Calculated properties

crystal	space group	theory	energy of Mn²⁺'s emission from r2SCAN+U [eV]
InCaI3	Cmcm, orthorhombic	r2SCAN+U, scaled to measurement	2.00
MgCN3H3	P63/m, hexagonal	r2SCAN+U, scaled to measurement	1.53
ZrCuCaLiF8	I-4, tetragonal	r2SCAN+U, scaled to measurement	2.54